Simulation summary

With r2SCAN+rVV10, we obtain for AlPS4 (P-42c) a volume of the unit cell (Z = 2) of 289.1 Å³.